Computed values

Task: estimate the r2SCAN result for CoSn2Si2 (P1) (no spin).
Answer: crystallographic density D_x 5.16 g/cm3, cohesive energy E_c 4.28 eV atom⁻¹ and density of states at the Fermi level 0.234 per eV per atom

Q: What does r2SCAN give for LiCuZn₂ (Immm)?
A: The crystallographic density D_x is 6.557 g/cm3, the mean nearest-neighbour (NN) spacing is 2.546 Å, the a is 4.142 Å, the unit-cell edge length b is 4.145 Å, the c is 5.937 Å and the average nearest-neighbor distance at the 12-coordinate Li site is 2.676 Å.

Task: estimate the HSE06 result for SrSnCl6 (Fm-3m).
Answer: crystallographic density D_x 2.300 g/cm3, mean nearest-neighbour (NN) spacing 2.493 Å, a 10.66 Å and average distance from the Cl site to its first coordination shell 2.436 Å

Q: What does r2SCAN give for tetragonal WSi2 (I4/mmm)?
A: The crystallographic density D_x is 9.90 g/cm3, the decomposition energy (negative if stable) is -101 meV atom⁻¹, the cohesive energy E_c is 6.08 eV atom⁻¹ and the density of states at the Fermi level is 0.06 per eV per atom.
When it is measured, the density is 9.87 g/cm³ (tetragonal, theoretical density).

Task: estimate the r²SCAN+rVV10 result for Sr₈PdN₄ (R-3m).
Answer: crystallographic density D_x 4.00 g/cm3, decomposition energy (negative if stable) 28 meV atom⁻¹, cohesive energy E_c 3.70 eV atom⁻¹ and density of states at the Fermi level 0.25 per eV per atom

Q: What does r²SCAN+rVV10 give for GeSe (P3m1)?
A: The crystallographic density D_x is 4.779 g/cm3, the mean nearest-neighbour (NN) spacing is 2.549 Å, the a is 3.656 Å, the c is 4.551 Å and the average nearest-neighbor distance at the 3-coordinate Se site is 2.549 Å.
When GeSe (orthorhombic, Pnma) is measured, the density is 5.6 g/cm³ (298 K).

Task: estimate the r²SCAN+rVV10 result for Te₈₈Ge₁₂ glass (remark: a learned potential made the glass).
Answer: dens. 5.619 g/cm3, elastic modulus (E) 19.333 GPa, mean coordination number 2.420 and per-atom formation energy 0.101 eV atom⁻¹

Task: estimate the r²SCAN+rVV10 result for HfO₂-Al₂O₃-TiO₂ glass (molar ratio 70.4:23.5:6.2) (remark: a learned potential made the glass).
Answer: dens. 7.252 g/cm3, elastic modulus (E) 153.249 GPa, average cation CN 5.741, bond length (mean) 2.009 Å and per-atom formation energy -3.522 eV atom⁻¹